DFT (r2SCAN) predicts that Sn3Ga2Sr in C2/m, #12 has a magnetization M of 0.00 Bohr magnetons per atom.
DFT (r2SCAN) gives D03-ordered CoFe3 a volume of 11.4 A^3/atom.
DFT (r2SCAN) predicts that Te substituting for As in GaAlPAs in Pmm2 (25% Te) has a computed maximum gap around the Fermi energy of 1.064 eV and a computed HOMO-LUMO energy gap ΔEHL of 0.000 eV.
DFT (r2SCAN) gives Pt2FeZr in P4/mmm, #123 a Zr 4d PDOS at EF (states/eV/Zr atom) of 0.30, a Fe 3d PDOS at EF (states/eV/Fe atom) of 0.61 and a Pt 5d PDOS at EF (states/eV/Pt atom) of 0.17.
r2SCAN + SOC predicts that free holes in Rh2LiSi2 in P4/mbm, #127 (remark: The undoped crystal's own electrons and holes change the coefficient by 10 μV/K or more up to 10²¹ per cm³ at 300 K, up to 10²¹ at 600 K and up to 10²¹ at 900 K, and the second set's often at heavier doping and lower temperature too. Those values hang on the overlap, and on giving electrons and holes the same relaxation time. HSE06 gives these bands no gap) has a peak thermoelectric power factor per relaxation time at room temperature of 0.65 ×10¹⁰ W/(m K² s), a peak thermoelectric power factor per relaxation time at 600 K of 1.6 ×10¹⁰ W/(m K² s) and a peak thermoelectric power factor per relaxation time at 900 K of 2.0 ×10¹⁰ W/(m K² s).
DFT (r2SCAN) gives Al3Ti4Zr6Sb3 in P-62m, #189 a D_calc of 6.19 g/cm³, an E_hull (compound itself excluded from the hull) of -5 meV atom⁻¹, an atomisation energy per atom of 5.09 eV atom⁻¹ and a Fermi-level density of states of 0.52 per eV per atom.
DFT (r2SCAN) gives Ta2S in Pbcm (at 300 K) a median speed of the phonons responsible for heat conduction along the hardest heat-flow direction of 1.3 km s⁻¹ and a τ_median of heat carriers along the axis of smallest κ of 29 ps.
r2SCAN+rVV10 gives Hg(PF6)I in P1 a computed direct band gap of 2.30 eV and a computed band gap with SOC of 2.00 eV.
DFT (r2SCAN) predicts that Zn2Au4Ca2Ba3 in P-3m1, #164 has a first-neighbor distance r(Au–Zn) of 2.73 Å, a first-neighbor distance r(Ca–Au) of 2.91 Å, a first-neighbor distance r(Ba–Au) of 3.46 Å and a first-neighbor distance r(Ba–Zn) of 3.48 Å.
r2SCAN+rVV10 predicts that CsK2Cu3P2 in R-3m has an in-plane (ab) electron effective mass of 0.37 m_0 and a me* along c of 0.45 m_0.
DFT (r2SCAN) predicts that CdZnSr4Si4O2S12 in P-4, #81 ([100] axis strained uniaxially by +3%) has an E(ε) − E(0) of 4.163 meV atom⁻¹ and a uniaxial stress (tension positive) of 1.941 GPa.
MS-B86bl predicts that Al2CuSbSe2 in I-4m2, #119 has a computed VBM–CBM gap of 0.43 eV.
DD-RSH-CAM predicts that orthorhombic perovskite NbKO3 ((001) plane strained biaxially by +2.4%, remaining dimensions unchanged) has a computed VBM–CBM gap of 4.53 eV.
r2SCAN+rVV10 gives bcc chromium(100) on tetragonal CoGa3(001) a separation work of 3.21 J/m², a minimum distance across the interface d_min of 2.45 Å and a work function of Cr minus that of CoGa3 of -0.308 eV.
r2SCAN+rVV10 predicts that C14H15N3O in P21, #4 has an average net Bader charge per C atom of 0.25 e, an average net Bader charge per H atom of 0.11 e, an average net Bader charge per O atom of -1.30 e and an average net Bader charge per N atom of -1.29 e.
r2SCAN-L predicts that Cu2LuLaO6 in R32, #155 (under an applied pressure of 12 GPa) has a volume of 10.5 A^3/atom.
DFT (r2SCAN) predicts that PtRuTiHfSb2 in Cc, #9 (+2.4% [010] uniaxial strain, lateral dimensions fixed) (remark: doubtful) has a low-frequency dielectric constant of 26.1.
DFT (r2SCAN) predicts that ZnCuTa in I4mm, #107 has a first-neighbor distance r(Cu–Zn) of 2.53 Å and a first-neighbor distance r(Ta–Cu) of 2.74 Å.
hybrid DFT (HSE06) predicts that AgCeP4O12 in P21/c, #14 has a computed VBM–CBM gap of 4.31 eV.
r2SCAN shifted to the HSE06 gap gives CaAgScS3 in P21/m a refractive index n (λ → ∞) of 2.58, an ε∞ of 6.65, a refractive index n (λ = 589 nm) of 2.80, a long-wavelength refractive-index anisotropy of 0.035, a birefringence at a wavelength of 589 nm of 0.073 and a direct absorption onset at α = 1 μm⁻¹ of 2.52 eV.
DFT (r2SCAN) gives Au4Ag4Mg in I4/mmm, #139 an average Bader volume per Mg atom of 5.8 Å^3, an average Bader volume per Ag atom of 17.4 Å^3 and an average Bader volume per Au atom of 20.2 Å^3.
DFT (r2SCAN) gives SnPt6Ba2As in C2/m, #12 an optical absorption per unit volume of a small spherical particle in water between 400 and 700 nm of 18 μm²/μm³ and an optical absorption per unit volume of a small spherical particle in water between 700 and 1350 nm of 5.6 μm²/μm³.
r2SCAN with HSE06 band edges predicts that Zr on La's site in La2MoO6 in I41/acd (remark: further charges may be stable) has a zero-phonon line for hole capture in charge state 0 of 2.95 eV, a relaxation energy for hole capture in charge state 0 of 0.95 eV, an average phonon energy for hole capture in charge state 0 of 74 meV, a classical barrier height Eb for nonradiative h⁺ capture at q = 0 of 1.06 eV, an emission maximum assuming radiative hole capture by a center of charge 0 of 2.00 eV and a 300 K emission peak width (FWHM) for capture of a VBM hole by the 0 charge state of 0.66 eV.
hybrid DFT (HSE06) predicts that In3Zr in I4/mmm, #139 ((001) biaxial strain, ε = -1.2%) has a frequency of the lowest Γ-point optical mode (negative values denote imaginary frequencies) of 79.72 1/cm.
DFT (r2SCAN) predicts that Ti4Cu3Au in P4mm has a Ti 3d PDOS per atom integrated over occupied states of 3.0, a centre of gravity of the occupied Ti 3d states with respect to the Fermi energy of -1.44 eV, a Cu 3d PDOS per atom integrated over occupied states of 9.7, a centre of gravity of the occupied Cu 3d states with respect to the Fermi energy of -3.30 eV, an Au 5d PDOS per atom integrated over occupied states of 9.5 and a centre of gravity of the occupied Au 5d states with respect to the Fermi energy of -5.73 eV.
DFT (r2SCAN) gives Zn15Pt2Sr2 in R-3m, #166 a D(EF) with spin-orbit interaction of 0.26 per eV per atom.
DFT (r2SCAN) predicts that Al4PdEuSi2 in P4/mmm, #123 has a DOS(EF) of 0.24 per eV per atom.
hybrid DFT (HSE06) gives the oxygen self-interstitial (O(i)) in amorphous InGaZnO (atomic ratio In:Ga:Zn:O = 14.3:14.3:14.3:57.1) (mean over sites) (remark: this method failed its lab check; a learned potential made the glass) an effective U for charge state 0 of 1.01 eV and an effective U for charge state -1 of -0.66 eV.
DFT (r2SCAN) predicts that Pd5AuIn2 in I4/mmm (remark: metallic, and in good metals electrons carry most of the heat) has a Wiedemann–Franz electronic thermal conductivity at room temperature of 81 W/m-K, a Pugh's ductility index (B/G) of 3.05, a P-wave velocity VP of 4.32 km s⁻¹, a shear-wave speed cs of 2.06 km s⁻¹, an average sound speed v_avg of 2.32 km s⁻¹, a Debye temp. of 272 K and a κph,min of 0.73 W/m-K.
DFT (r2SCAN) predicts that Ir5Ru2Fe2 in C2/m, #12 has a Fe spin moment magnitude (with SOC) of 3.00 μ_B.
DFT (r2SCAN) predicts that Ir3Fe5 in Cmmm, #65 has a maximum atomic magnetic moment μ_max of 3.28 μ_B, a volume magnetization μ0M of 2.04 T, a magnitude of the spin polarization at the Fermi level of 37 % and an energy by which FM order is favored over the best competing order of 115 meV per magnetic atom.
hybrid DFT (HSE06) predicts that C26H10N4S4 in P-1 has a computed direct band gap of 0.94 eV and a computed band gap with SOC of 0.93 eV.